DFT results

rocksalt GaN (#225)
functional: DFT (PBEsol)
unit-cell volume: 75.21 Å³
number of atoms in the cell: 8

FeMn (#65)
functional: r2SCAN meta-GGA
remark: doubtful: it relaxed to a cell whose proportions differ from the given one's by over 8%
conventional cell volume: 152.8 Å³
number of atoms in the cell: 12

AlGaHgS4 (#3)
functional: MACE-MPA-0 (machine-learned potential)
unit cell volume: 331.2 Å³
number of atoms in the cell: 14

B2V (#194)
functional: r2SCAN meta-GGA
unit-cell volume: 99.36 Å³
number of atoms in the cell: 12

Al2Ga2O8Si (#12)
functional: MACE-MPA-0 (machine-learned potential)
cell volume V (26 atoms): 271.8 Å³

CCl2Nb2Sn (#164)
functional: r2SCAN+rVV10
volume of the unit cell: 229.9 Å³
number of atoms in the cell: 12

SbNS2F6 (C2/m)
functional: r2SCAN+rVV10
cell volume V (Z = 2): 320.2 Å³

AlBeGaSeTe3 (#1)
functional: HSE06 hybrid DFT
volume of the unit cell (Z = 1): 190.5 Å³

GeSi7W3Zr (#107)
functional: DFT (PBE)
unit cell volume (24 atoms): 349.1 Å³

GaSb (P4/mmm)
functional: DFT-LDA
unit cell volume (Z = 1): 45.78 Å³

O3W (#113)
functional: PET-OMAD-S (machine-learned potential)
volume of the conventional unit cell (16 atoms): 222.9 Å³

Bi2CdS4 (#122)
functional: PBE+D3
unit cell volume: 738.6 Å³
number of formula units Z: 4